Calculated properties

## tetragonal Ta5Rh4Pd (P4/mmm)
r2SCAN results
wavelength of the reflectance dip: 660 nm
dip reflectivity R_dip: 53 %

## TaRhIrPt (Pmmm)
r2SCAN results
wavelength of the reflectance dip: 740 nm
dip reflectivity R_dip: 50 %